r2SCAN+D4 gives LiB24N24 (space group P-31m) (remark: the magnetic order is undecided) a total spin moment per formula unit of 1.00 μB.
DFT (r2SCAN) gives rhombohedral lead metagermanate (space group R-3) a magnetic moment per formula unit of 0.00 μB.
r2SCAN+rVV10 predicts that monoclinic CrBi2Se4Cl (space group C2/m) has a magnetic moment of 0.00 μB per formula unit.
hybrid DFT (HSE06) predicts that MnSn2 (space group I4/mmm) (remark: not the ground state; doubtful: it relaxed to a cell whose proportions differ from the given one's by over 8%) has a total magnetic moment of 4.25 μB/formula unit.
r2SCAN+rVV10 predicts that CrPS4 (space group C2/m) has a magnetic moment of 0.00 μB per formula unit.
PBE+U predicts that cubic Pb12EuNa10 (space group I-43m) (remark: another spin order may be lower) has a magnetic moment of 6.99 μB/formula unit.
OFR2 predicts that orthorhombic NiFe3 (space group Cmmm) has a magnetic moment of 7.91 μB per formula unit.
r2SCAN+rVV10 gives hexagonal Rh6CaSb4 (space group P-6m2) a net moment per formula unit of 0.00 μB.
DFT (r2SCAN) gives cubic AgCuPd2 (space group Fm-3m) a total spin moment of 0.00 μB per formula unit.
r2SCAN+U gives hexagonal AlCo2Cu3O6 (space group P63/mcm) a net magnetic moment of 0.00 μB per formula unit.
DFT (r2SCAN) gives orthorhombic RhCoCaO4 (space group Pnma) a magnetic moment of 0.00 μB per formula unit.
DFT (r2SCAN) gives hexagonal PbCuDy (space group P63mc) (remark: other calculations of this phase find no net moment) a magnetic moment of 4.89 μB per formula unit.
r2SCAN+rVV10 gives orthorhombic TlZnCrO5H (space group Pnma) a magnetic moment of 0.00 μB per formula unit.
DFT (r2SCAN) predicts that tetragonal ZnCdLa4O6S2 (space group I-4m2) has a magnetic moment of 0.00 μB/formula unit.
DFT (r2SCAN) gives hexagonal Co4LaB (space group P6/mmm) a magnetic moment of 4.3 μB/formula unit.
DFT (r2SCAN) gives Ba3SnH5 (space group R-3m) a magnetic moment of 0.00 μB per formula unit.